Computed values

Q: What does r2SCAN give for α-Sr2CrO4 (space group I4/mmm)?
A: The lowest optical phonon at the zone centre (negative if imaginary) is 129.7 cm⁻¹.

Q: What does r2SCAN+rVV10 give for melt-quenched amorphous Sb$_{16}$Te$_{84}$ (remark: a learned potential made the glass; this method failed its lab check; its conductivities tend to be low)?
A: The Allen-Feldman thermal conductivity (600 K) is 0.155 W/(m K).